Computed values

Formula & Symmetry & System & Theory & Remark & Result \\
\hline
ZnAgLaSr & Pm & Pm configuration, 50% heteroatomic pairs & DFT-PBEsol & - & electronic DOS in a window of about ±0.4 eV centered on the Fermi energy 0.898 states/eV per atom; relative energy vs. Amm2 ordering -10.12 meV/atom \\
Pm-3m Na3OCl(100)/Pm-3m SrTiO3(100) & - & - & r²SCAN+rVV10 with HSE06 band edges & - & VBO (Na3OCl relative to SrTiO3) -0.49 eV; CBO (Na3OCl relative to SrTiO3) -0.16 eV \\
Bi2TeS2 & R3m & interstitial sulfur & r²SCAN+rVV10 with HSE06 band edges & further charges may be stable & E_ZPL (electron capture, initial charge +2) 0.61 eV; E_rel (e⁻ capture at q = +2) 0.59 eV; avg. phonon energy (e⁻ capture at q = +2) 14 meV; lower bound on the Huang–Rhys factor S for electron capture in charge state +2 41.0; classical activation energy for non-radiative electron capture by a centre of charge +2 0.00 eV \\
2H-MoS2 & P63/mmc & Co on Mo's site & DD-RSH-CAM & - & ZPL energy for hole capture by the -2 charge state 0.95 eV; dFC (hole capture, initial charge state -2) 0.03 eV; luminescence peak if a centre of charge -2 captures a hole radiatively 0.92 eV; spectral width of the emission at T = 300 K (h⁺ capture, initial q = -2) 0.10 eV \\
Na4PuO4(OH)3·2H2O & P-1 & - & DFT-r2SCAN & - & me* at 14° from a 30 m₀ \\
BiMgNa3Se & Cc & - & DFT-HSE06 & - & calculated minimum direct band gap 1.20 eV \\
In4NiSr(100) & Cmcm & In4NiSr-terminated, with In4NiSr beneath & DFT-r2SCAN & - & surface energy 0.81 J m⁻² \\
Zr2HfCN2(110) & I4/mmm & 11.4 Å thick & DFT-PBEsol & - & electron work function 2.66 eV \\
GeSi5 & Imm2 & uniaxial strain ∥ [010]: -2.25% & LAK & - & calculated band gap Eg 0.88 eV \\
C18H22N4O8 & P-1 & - & r²SCAN+rVV10 & - & elastic stiffness C11 31.5 GPa; elastic stiffness C12 10.5 GPa; elastic stiffness C13 16.4 GPa; elastic stiffness C22 19.5 GPa; elastic stiffness C23 17.4 GPa; elastic stiffness C33 54.2 GPa \\
AlAsO4 & I41md & - & DFT-r2SCAN & - & net magnetic moment μ 0.00 μ_B/atom \\
LaAsO4 & I41/a & electrons as charge carriers & HSE06 with spin–orbit coupling & - & thermopower S with 1e+18 carriers/cm³ at 300 K -488 μV/K; thermopower S with 1e+19 carriers/cm³ at 300 K -305 μV/K; thermopower S with 1e+20 carriers/cm³ at 300 K -195 μV/K; thermopower S with 1e+21 carriers/cm³ at 300 K -107 μV/K \\
C32H30O8S2 & P-1 & - & r²SCAN+rVV10 & - & energy offset between the first and second valence bands 1.08 eV \\
Na3FeS3O12 & R-3 & - & r²SCAN+U & - & average QTAIM atomic volume of Na 9.1 Å^3; average QTAIM atomic volume of Fe 7.5 Å^3; average QTAIM atomic volume of S 3.5 Å^3; average QTAIM atomic volume of O 15.9 Å^3 \\
ZnMoTiHf & P4mm & - & DFT-r2SCAN & - & dip position in the reflection spectrum 600 nm; reflectivity at the dip wavelength 46 % \\
chalcopyrite CuAlSe2 & I-42d & Si on Al's site & r²SCAN with HSE06 band edges & further charges may be stable & ZPL energy for hole capture by the -1 charge state 1.70 eV; dFC (hole capture, initial charge state -1) 0.61 eV; luminescence peak if a centre of charge -1 captures a hole radiatively 1.09 eV; spectral width of the emission at T = 300 K (h⁺ capture, initial q = -1) 0.42 eV \\
Cu2TaHfGe4 & P4mm & - & DFT-r2SCAN & - & shear modulus of elasticity 88.0 GPa; Young's modulus 220 GPa; Poisson's ratio 0.25; density 10.4 g cm⁻³; bulk modulus under hydrostatic loading 145 GPa; universal anisotropy index A^U 0.31 \\
Sn3C5 & P-43m & - & vdW-DF-cx & - & electronic DOS in a window of about ±0.2 eV centered on the Fermi energy 0.225 states/eV per atom \\
In4ZrMg3 & I4/mmm & - & DFT-r2SCAN & - & 4d-projected local density of states at the Fermi level per eV per zirconium atom 1.14; 5s-projected local density of states at the Fermi level per eV per indium atom 0.078; 5p-projected local density of states at the Fermi level per eV per indium atom 0.36 \\
ordered Sn0.5625Si0.4375 & P3m1 & -0.75% (0001) biaxial strain & DFT-PBEsol & - & cell volume per atom 27.4 A^3/atom \\
PbSrPBr & R3m & - & RPA@r²SCAN & - & E_form -1.29 eV/atom \\
Pt2Si & P-62m & - & DFT-r2SCAN & has imaginary modes & wavenumber of the most imaginary phonon mode -44 1/cm; highest phonon frequency ω_max 418 1/cm \\
ZrS & P4/nmm & uniaxial strain ∥ [100]: +1% & DFT (LDA) & - & electronic DOS in a window of about ±0.2 eV centered on the Fermi energy 0.709 states/eV per atom; ⟨vF⟩ 4.544 10⁵ m/s \\
In3Co3Ir3Hf2Lu & Imm2 & - & DFT-r2SCAN & not the ground state & net magnetic moment μ 0.20 μ_B/atom \\